monoclinic Ba₇In₂Se₆F₈ (C2/m, No. 12), conduction-band electrons
functional: r2SCAN with spin–orbit coupling
maximum PF/τ at room temperature: 5.2 ×10¹⁰ W/(m K² s)
maximum PF/τ at 600 K: 11 ×10¹⁰ W/(m K² s)
maximum PF/τ at 900 K: 16 ×10¹⁰ W/(m K² s)

YCuS2 (P212121), holes
functional: HSE06 with spin–orbit coupling
maximum PF/τ at room temperature: 11 ×10¹⁰ W/(m K² s)
maximum PF/τ at 600 K: 28 ×10¹⁰ W/(m K² s)
maximum PF/τ at 900 K: 39 ×10¹⁰ W/(m K² s)